Computed values

rhombohedral Mg3MnTa3N8 in R-3m, no. 166 / r2SCAN / principal EFG component V_zz at the Mg site -0.22 ×10²¹ V/m² / quadrupole asymmetry parameter for magnesium 0.71 / magnitude of the Mg quadrupole coupling constant 1.06 MHz / highest Mg NQR frequency 0.295 MHz / principal EFG component V_zz at the Mn site -2.99 ×10²¹ V/m² / quadrupole asymmetry parameter for manganese 0.00
glassy SiO2–Al2O3–TiO2 (88.3 mol% SiO2, 6.4 mol% Al2O3, 5.3 mol% TiO2) / r2SCAN (remark: a learned potential made the glass) / ΔE_form -2.934 eV/atom
rhombohedral KRaY(BO3)2 in R3m, no. 160 / r2SCAN / distance to the convex hull 0.0 meV per atom / atomization energy per atom 6.28 eV/atom / ρ 5.01 g/cc / ΔE_f with SOC -3.021 eV/atom
rhombohedral Sr6Cr9O2S22 in R-3, no. 148, at 300 K / r2SCAN / median mean free path of heat carriers 13 nm / median group speed of heat-conducting phonon modes 2.0 km s⁻¹ / median heat-carrier lifetime 5.1 ps
monoclinic Ca5ZnO6 in C2/m, no. 12, nitrogen substituting for oxygen (NO), site 8j at 0.24 0.34 0.75, in the growth that favours it most / r2SCAN with HSE06 band edges (remark: further charges may be stable) / E_f(q = +3, E_F = E_VBM) -1.29 eV / E_f(q = +1, E_F = E_VBM) 1.91 eV / E_f(q = 0, E_F = E_VBM) 3.18 eV / E_f(q = -1, E_F = E_VBM) 5.38 eV
tetragonal C8H9F8N4NiSb in P4/nmm, no. 129 / r2SCAN+rVV10 / distance to the convex hull 199 meV per atom / atomization energy per atom 4.61 eV/atom / ρ 2.68 g/cc / ΔE_f with SOC -0.849 eV/atom
AcPO in Cmcm / r2SCAN / density of states at the Fermi energy including spin-orbit interaction 0.20 per eV per atom
pyrochlore yttrium pyrogermanate in Fd-3m, no. 227, aluminum substituting for germanium (AlGe), in the growth that favours it most / r2SCAN with HSE06 band edges (remark: further charges may be stable) / E_f(q = +1, E_F = E_VBM) 1.16 eV / E_f(q = 0, E_F = E_VBM) 1.69 eV / E_f(q = -1, E_F = E_VBM) 2.66 eV
rhombohedral HgCdSTe in R3m, no. 160 / optB88-vdW / elastic stiffness coefficient c44 7.93 GPa / polycrystalline Poisson's ratio ν (Hill average) 0.381 / longitudinal sound speed in the polycrystalline material 2.980 km s⁻¹ / polycrystalline transverse sound velocity 1.305 km s⁻¹ / Debye temperature (elastic) 138.4 K
monoclinic Zr8C3N4 in C2/m, no. 12, Pb in dilute solid solution / r2SCAN / ΔH_sol(Pb) 5.40 eV / solution enthalpy ΔH_sol of Pb at the solid solubility limit 5.94 eV / Pb solute misfit volume ΔV 7.7 Å^3
triclinic Y4Zr3O12 (01-2) in P-1, no. 2 / r2SCAN / surface energy σ 0.99 J/m2
hexagonal CaInGa4 in P6/mmm, no. 191 / r2SCAN / principal EFG component V_zz at the Ca site -0.18 ×10²¹ V/m² / quadrupole asymmetry parameter for calcium 0.16 / magnitude of the Ca quadrupole coupling constant 0.182 MHz / highest Ca NQR frequency 0.039 MHz / principal EFG component V_zz at the In site -1.61 ×10²¹ V/m² / quadrupole asymmetry parameter for indium 0.08
SrAu6Ge2 in C2/m / r2SCAN / shortest Ge–Ge bond length 2.51 angstrom / Au–Ge nearest-neighbor distance 2.64 angstrom / shortest Au–Au bond length 2.72 angstrom / Sr–Au nearest-neighbor distance 3.29 angstrom
tetragonal Sr2TiRuO6 in I4/m, no. 87, at 10 GPa / SevenNet-l3i5 (machine-learned potential) (remark: without LO-TO splitting) / highest phonon wavenumber at q = 0 (without LO–TO splitting) 815 1/cm
rhombohedral Ta2MoWC3 in R3m, no. 160 / PBEsol (remark: without LO-TO splitting) / highest phonon wavenumber at q = 0 (without LO–TO splitting) 696 1/cm
beta-tellurium monoiodide, at 300 K / r2SCAN+rVV10 / median mean free path of heat carriers 6.9 nm / median group speed of heat-conducting phonon modes 1.2 km s⁻¹ / median heat-carrier lifetime 6.9 ps